Calculated properties

ErYO$_{2}$(SeO$_{4}$) [I4$_{1}$cd]
functional: r2SCAN+rVV10
remark: 4f moments left out
total spin moment per formula unit: 0.00 μB

CaMnF6 [C2/m]
functional: TM
remark: other calculations of this phase find no net moment
total spin moment per formula unit: 3.00 μB

rutile-type RhO$_{2}$
functional: DFT (r2SCAN)
remark: the magnetic order is undecided
total spin moment per formula unit: 0.71 μB

KRuF6 [R-3]
functional: HISS
remark: other calculations of this phase find no net moment
total spin moment per formula unit: 3.00 μB

Ti3O4 [Cmmm]
functional: DFT (r2SCAN)
total spin moment per formula unit: 0.00 μB

In$_{3}$GaBi$_{4}$ [I$\bar{4}$2m]
functional: r2SCAN+rVV10
total spin moment per formula unit: 0.00 μB

LaIr$_{2}$Si [Cmcm]
functional: DFT (r2SCAN)
total spin moment per formula unit: 0.00 μB

SiC [Ima2]
functional: hybrid DFT (HSE06)
total spin moment per formula unit: 0.00 μB

CoTiO3 [R-3]
functional: DFT (r2SCAN)
remark: in its own antiferromagnetic order
total spin moment per formula unit: 0.00 μB

Cu3Au-type MnZn$_{3}$
functional: DFT (LDA)
remark: not the ground state
total spin moment per formula unit: 1.68 μB

Sc7As2Te2 [Imm2]
functional: DFT (r2SCAN)
total spin moment per formula unit: 0.00 μB

AgRh$_{3}$NiPt$_{4}$ [Fmm2]
functional: r2SCAN+rVV10
remark: another spin order may be lower
total spin moment per formula unit: 5.45 μB

Li$_{2}$ZnTi$_{21}$Se$_{42}$I [R3]
functional: r2SCAN+rVV10
total spin moment per formula unit: 0.00 μB

RhGeSi$_{2}$As$_{3}$ [P1]
functional: r2SCAN+rVV10
total spin moment per formula unit: 0.00 μB

Dy$_{2}$GeTe [I4$_{1}$/amd]
functional: DFT-PBE
remark: 4f moments left out
total spin moment per formula unit: 0.00 μB

Mg$_{13}$Pt$_{2}$ [P$\bar{1}$]
functional: DFT (r2SCAN)
total spin moment per formula unit: 0.00 μB

Ca2CdNpO6 [R3]
functional: r2SCAN+U
total spin moment per formula unit: 0.00 μB

ZrTiSe$_{4}$ [P2/m]
functional: r2SCAN+rVV10
total spin moment per formula unit: 0.00 μB

ThCr2Si2-type KNi$_{2}$Se$_{2}$
functional: DFT-PBE
total spin moment per formula unit: 0.00 μB

Ba$_{2}$CoO$_{3}$(O$_{2}$) [Cmcm]
functional: r2SCAN+U
total spin moment per formula unit: 1.00 μB

NaBaZrSbO6 [R3]
functional: DFT (r2SCAN)
total spin moment per formula unit: 0.00 μB

L21 Co$_{2}$ZrSi
functional: DFT (r2SCAN)
total spin moment per formula unit: 2.0 μB

MgAuIn [F$\bar{4}$3m]
functional: DFT (r2SCAN)
total spin moment per formula unit: 0.00 μB

Cs$_{4}$BaI$_{5}$ [R$\bar{3}$m]
functional: DFT (r2SCAN)
total spin moment per formula unit: 0.00 μB